rubidium neptunium fluoride (Rb₂NpF₆) [P3̄1m, trigonal] by r²SCAN+U => average volume per atom 21.9 Å^3/atom
C₃₆H₂₈CuN₂O₂ [P1̄, triclinic] by r²SCAN+rVV10 => average volume per atom 9.5 Å^3/atom
HfAu₄ intermetallic [I4/m, tetragonal] by LDA => average volume per atom 17.0 Å^3/atom
Fe₂Ni₉Sn intermetallic [P4/mmm, tetragonal] by PBEsol => average volume per atom 11.2 Å^3/atom
Ta₂Pd₅Pt₅ intermetallic [C2/m, monoclinic] by r2SCAN => average volume per atom 15.3 Å^3/atom
NiCuAl₂ intermetallic [Fm3̄m, cubic] by HSE06 => average volume per atom 12.4 Å^3/atom
yttrium titanium boride (YTiB₄) [Immm, orthorhombic] by mBEEF => average volume per atom 10.3 Å^3/atom
titanium indium germanide (Ti₂InGe) [P4/mmm, tetragonal] by PET-OMat-S (machine-learned potential) => average volume per atom 17.6 Å^3/atom
cobalt rhodium sulfide (Co₂RhS₄) [C2/m, monoclinic] by r2SCAN => average volume per atom 14.7 Å^3/atom
(LuₓBi₁₋ₓ)₂Sn₂O₇ (x = 0.25) [Fd3̄m, cubic], random alloy by r2SCAN (remark: The cell didn't keep the structure that is given, since the atoms of one kind of site moved 0.31 Å together, so its values are those of a distorted form) => average volume per atom 13.6 Å^3/atom
tantalum germanide (Ta₅Ge₃) [I4/mcm, tetragonal] by HSE06 => average volume per atom 16.4 Å^3/atom
Cu2Zn2O3 [Cmc21] by r2SCAN => average volume per atom 12.1 Å^3/atom